DFT results

We ran r2SCAN+rVV10 on cubic WTc$_2$Si (Fm$\bar{3}$m) and found that its unit cell volume (16 atoms) is 222.4 Å³. When rhombohedral LuScB$_2$O$_6$ (R$\bar{3}$) is calculated with PET-OMat-S (machine-learned potential), the unit-cell volume (hexagonal axes) is 323.8 Å³, the number of formula units Z is 3 and the volume per atom is 10.79 Å³. When tetragonal V$_4$GaSi (P4/mmm) is calculated with SevenNet-l3i5 (machine-learned potential), the conventional cell volume is 81.46 Å³, the number of atoms in the cell is 6 and the volume per atom is 13.58 Å³. When cubic NbV$_4$Ga$_3$ (Im$\bar{3}$m) is calculated with r2SCAN, the volume of the conventional unit cell (16 atoms) is 238.7 Å³. When rhombohedral Cu$_4$SiP (R$\bar{3}$m) is calculated with TM (remark: doubtful: the cell isn't fully relaxed), the unit cell volume (hexagonal axes) is 239.2 Å³, the number of formula units Z is 3 and the volume per atom is 13.29 Å³. When RuRh2Ga3 (P-3m1) is calculated with SevenNet-l3i5 (machine-learned potential), the cell volume V is 167.7 Å³ and the number of atoms in the cell is 12. When monoclinic Hf$_2$CoNiSi$_4$ (Pm) is calculated with SevenNet-l3i5 (machine-learned potential), the volume of the conventional unit cell (8 atoms) is 114.2 Å³. We ran r2SCAN on hexagonal Nb$_6$MnAs$_2$ (P$\bar{6}$2m) and found that its volume of the unit cell (Z = 1) is 149.8 Å³. When ZrAgAu6 (C2/m) is calculated with r2SCAN, the volume of the unit cell (16 atoms) is 286.2 Å³ and the volume per atom is 17.89 Å³. We ran LDA on hexagonal Ti$_4$AuAsO$_2$ (P$\bar{6}$m2) and found that its unit cell volume is 100.8 Å³, its number of atoms in the cell is 8 and its volume per atom is 12.60 Å³. We ran r2SCAN+rVV10 on MgSn3Cl8 (C222) and found that its unit cell volume is 715.4 Å³ and its number of formula units Z is 2. We ran Tersoff (force field) on β-cristobalite SiO$_2$ (Fd$\bar{3}$m) and found that its unit cell volume is 437.6 Å³ and its number of atoms in the cell is 24.